Simulation summary

Within r2SCAN+rVV10, P6/mmm AlB2(10-11) on F-43m InP(111)A, fit 4 (remark: this method failed a lab check: work of separation) is found to have a work per unit area to separate the interface into two free surfaces of 1.33 J m-2. EuPd$_{2}$Bi$_{2}$ in P4/nmm, #129 was studied in r2SCAN+rVV10, where its net spin moment equals 0.00 μB per atom. Pb$_{3}$SnO in Pm$\bar{3}$m, #221 (on the lattice of Ca3SnO) was studied in DFT-LDA, where its DOS near E$_{F}$ (about ±0.2 eV) equals 0.213 states/eV per atom. sulfur (S) in P3$_{2}$21, #154 was studied in r²SCAN, where its electronic dielectric permittivity ε$_{el}$ (r2SCAN meta-GGA) equals 5.50. Li2V3Si3O10 in C2/c was studied in r2SCAN+U, where its E above hull equals 47 meV per atom and its volumetric mass density equals 3.50 g/cm^3. Within r²SCAN, Sc3RhAl3Si2 in P-62m is found to have an E$_{f}$ of -0.90 eV per atom. Within r²SCAN, Mg2RhGeSi in C2/m is found to have a Si 3p electron count per atom (filled states) of 3.1 and an occupied Si 3p band centre relative to E$_{F}$ of -4.12 eV. Within r2SCAN+U, KVHBP$_{2}$O$_{9}$ in P$\bar{1}$, #2 is found to have a bulk modulus B$_{0}$ of 68 GPa. Nd$_{3}$Pt$_{2}$ in R$\bar{3}$, #148 was studied in r²SCAN, where its ρλ product along the least favorable axis equals 27.9 ×10⁻¹⁶ Ω m². Within r2SCAN+rVV10 and r2SCAN, BaAu$_{2}$SiSeS$_{3}$ in P1, #1 is found to have a max. longitudinal piezo coefficient e of 0.17 C/m², a maximum longitudinal piezoelectric strain coefficient of 7.3 pC/N, a magnitude of the piezoelectric charge constant under hydrostatic pressure of 2.0 pC/N, a piezoelectric voltage constant g$_{33}$ maximized over crystal orientation of 66.7 mV m/N, a max. thickness-mode k² of 0.5 % and a highest thickness-shear piezoelectric coupling K² of 1.7 %. YPdSi in Imm2, #44 was studied in r²SCAN, where its E$_{f}$ equals -1.05 eV per atom. Within EAM (force field), Pt$_{2}$AgAu in P2/m, #10 (+2% biaxial strain in the (001) plane) is found to have an average volume per atom of 15.8 Å^3/atom.